formula & space group & case & functional & result \\
\hline
Hf$_{2}$Co$_{3}$Ge(10-10) surface & #194 & 4.3-Å-thick slab & optPBE-vdW & mean density of states in a window of roughly ±0.2 eV centred on E$_{F}$ 1.139 states/eV per atom \\
CoB & Cmcm & +3.38% shear strain between [010] and [100] & r²SCAN & mean density of states in a window of roughly ±0.2 eV centred on E$_{F}$ 0.322 states/eV per atom; average Fermi velocity 3.316 10⁵ m/s; energy relative to the unstrained structure 4.539 meV per atom; shearing stress (τ) 5.681 GPa \\
MoPd$_{2}$ & #166 & - & GGA-PBEsol & mean density of states in a window of roughly ±0.2 eV centred on E$_{F}$ 1.057 states/eV per atom; average Fermi velocity 4.199 10⁵ m/s \\
La$_{4}$P$_{3}$Se & #139 & using the Y$_{4}$P$_{3}$Se cell parameters & LAK & mean density of states in a window of roughly ±0.2 eV centred on E$_{F}$ 0.215 states/eV per atom \\